ScFe<sub>3</sub>Ge<sub>2</sub> (space group No. 191) by r2SCAN => resistivity–mean free path product along the worst axis 60.7 ×10⁻¹⁶ Ω m²
Ti2Ge (space group Pnma) by r2SCAN => resistivity–mean free path product along the worst axis 62.3 ×10⁻¹⁶ Ω m²